Compound, Space group, Functional, Result
B2 OsTi, -, r²SCAN, Drude plasma energy ħΩ_p 4.22 eV; root-mean-square Fermi velocity 7.83 ×10⁵ m/s; interconnect figure of merit ρλ 21.9 ×10⁻¹⁶ Ω m²
Ba₄NSb₂, "I4/mmm, tetragonal", r²SCAN+rVV10, Drude plasma energy ħΩ_p 2.29 eV; root-mean-square Fermi velocity 4.08 ×10⁵ m/s; interconnect figure of merit ρλ 45.2 ×10⁻¹⁶ Ω m²; min. plasma freq. 0.69 eV; largest intraband plasma frequency 2.76 eV; figure of merit ρλ along the optimal transport axis 32.1 ×10⁻¹⁶ Ω m²